First-principles data

formula & space group & case & method & remark & result \\
\hline
CaY2Zn4Si4 & Immm & - & r2SCAN & - & R at λ = 450 nm 47 %; R at λ = 550 nm 49 %; R at λ = 633 nm 49 %; R at λ = 650 nm 49 % \\
TlDyS2 & R-3m & holes & HSE06 & - & Seebeck coefficient at 300 K and a carrier concentration of 1e+18 cm⁻³ 365 μV/K; Seebeck coefficient at 300 K and a carrier concentration of 1e+19 cm⁻³ 179 μV/K; Seebeck coefficient at 300 K and a carrier concentration of 1e+20 cm⁻³ 54 μV/K \\
Cd1 Mg1 S2 & P3m1, #156 & - & CHGNet 0.3.0+D3(BJ) (machine-learned potential) & - & V/N 23.6 Å³ per atom \\
Ga4 O9 Sr3 & P$\bar{1}$, #2 & silicon-for-gallium substitution (Si$_{\mathrm{Ga}}$), site 2i at 0.25 0.75 0.44 & HSE06 & - & ε(1+/0) − E$_{v}$ 4.63 eV; E$_{c}$ − ε(1+/0) 0.06 eV \\
DyPtSb & I-4m2 & +1% uniaxial strain along [001] & PBEsol & - & unit-cell edge length a 4.606 angstrom; c-axis lattice parameter 6.623 angstrom; ρ 11.33 g/cm³; mean NN distance 2.837 angstrom; minimum distance from Pt to its nearest neighbors 2.837 angstrom; maximum distance from Pt to its first-shell neighbors 2.837 angstrom \\
B1 Ga2 P3 & P3m1, #156 & -2.25% biaxial strain in the (0001) plane & PBEsol & - & lowest zone-center optical phonon frequency (negative if imaginary) 73.59 cm^-1; direction-averaged lattice contribution to the thermal conductivity at 300 K 39.81 W/m-K; κ$_{L}$ perpendicular to c at 300 K 40.57 W/m-K; c-axis κ$_{lat}$ at 300 K 38.29 W/m-K; mean phonon thermal conductivity κ$_{ph}$ at 300 K, excluding phonon-isotope scattering 42.01 W/m-K \\
Ca4 O5 Zn1 & I4, #79 & - & r2SCAN & - & V/N 13.0 Å³ per atom \\
La1 Mg1 Pt4 & F$\bar{4}$3m, #216 & - & r2SCAN & - & unscreened intraband plasma energy 4.37 eV; energy of the lowest-lying plasmon 12.54 eV; α$_{s}$ (opaque sample) 41 %; VLT (10 nm film) 24 %; mean imaginary part of the interband dielectric function from 800 to 2500 nm 38 \\
Ba2 H6 Li1 Na1 & Fm$\bar{3}$m, #225 & - & r2SCAN shifted to the HSE06 gap & - & long-wavelength limit of the optical refractive index n$_{∞}$ 2.02; electronic dielectric constant 4.08; refractive index at a wavelength of 589 nm 2.11; Abbe number (ν$_{d}$) 15; energy at which direct absorption first reaches 1 per micrometre 3.54 eV; calculated absorption onset relative to the band gap 0.39 eV \\
Au1 Pa1 Te3 Tl1 & P2$_{1}$/m, #11 & - & HSE06 & - & calculated band gap E$_{g}$ 1.06 eV \\
Fe2B2O5 & P-1 & - & vdW-DF3-opt2 & in its own antiferromagnetic order & magnetic moment 0.00 μ_B/atom \\
Cd2Si2PSbAs2 & C2 & - & PBEsol & - & calculated direct band gap 0.540 eV \\
Ge3 S2 Se1 & P2$_{1}$/m, #11 & antisite selenium on the germanium sublattice (Se$_{\mathrm{Ge}}$), site 2e at 0.34 0.25 0.83 & HSE06 & further charges may be stable & ε(0/2-) − E$_{v}$ 0.32 eV; E$_{c}$ − ε(0/2-) 0.58 eV \\
ZrSiS–monolayer HfS$_{2}$ interface & - & - & r2SCAN+rVV10 & - & unrelaxed W$_{sep}$ 0.260 J m⁻²; out-of-plane spacing between the 2D layer and the electrode 3.29 angstrom; contact work function 4.82 eV; E$_{vac}$(with sheet) − E$_{vac}$(without sheet) 0.336 eV \\
In1 La2 O6 Sc1 & P2$_{1}$/c, #14 & - & r2SCAN & - & elastic modulus c$_{11}$ 269 GPa; elastic modulus c$_{12}$ 126 GPa; elastic modulus c$_{13}$ 116 GPa; elastic modulus c$_{22}$ 251 GPa; elastic modulus c$_{23}$ 112 GPa; elastic modulus c$_{33}$ 243 GPa \\
Nd1 S3 Yb1 & Cmcm, #63 & - & r2SCAN & - & average net Bader charge per Nd atom 1.97 e; average net Bader charge per Yb atom 1.85 e; average net Bader charge per S atom -1.27 e \\